formula & case & method & remark & result \\
\hline
a-O-In-Ga-Zn (14.3 at.% In, 14.3 at.% Ga and 14.3 at.% Zn, balance O) & Mn incorporated on the Ga site (Mn$_\text{Ga}$), mean of the individual site values & HSE06 & this method failed its lab check; a learned potential made the glass & transition level below conduction band (+2/+1) 2.49 eV; transition level above valence band (+1/0) 1.37 eV; transition level below conduction band (+1/0) 1.32 eV \\
alpha-Al$_2$O$_3$ & O-site C (C$_{\mathrm{O}}$) & r2SCAN with HSE06 band edges & further charges may be stable & transition level below conduction band (0/-1) 4.50 eV; transition level above valence band (-1/-2) 5.86 eV; transition level below conduction band (-1/-2) 2.24 eV \\